- Nb2MoSi6 (C222): MACE-MPA-0 (machine-learned potential) cell volume (Z = 2) 256.9 Å³
- Ti2VWN2 (P4mm): LDA cell volume (6 atoms) 70.00 Å³, volume per atom 11.67 Å³
- Ta4VB6 (Cmmm): r2SCAN cell volume (22 atoms) 228.0 Å³
- B4CO4 (I-4): r2SCAN cell volume (Z = 2) 119.9 Å³, volume per atom 6.661 Å³
- HfGa5Al2B4 (P-3m1): PBEsol cell volume (12 atoms) 160.9 Å³
- LaZn2In (Pmma): PBEsol cell volume (Z = 2) 172.2 Å³
- Ti3C2O (P-3m1): r2SCAN cell volume (Z = 1) 60.54 Å³
- ordered Ga0.25Al0.75Sb (P-4m2): PET-MAD-S 1.6 (machine-learned potential) cell volume 235.2 Å³, number of atoms in the cell 8
- Cd4SeTe3 (Pmm2): r2SCAN cell volume 268.6 Å³, number of formula units Z 1
- La4BiAs2Te (P2/m): PET-MAD-S 1.6 (machine-learned potential) cell volume (Z = 1) 259.2 Å³, volume per atom 32.40 Å³
- Co2AuAgSn4 (C2/m): PBEsol cell volume 304.2 Å³, number of formula units Z 2
- D022 titanium trialuminide (I4/mmm): PBEsol cell volume 124.6 Å³, number of formula units Z 2, volume per atom 15.57 Å³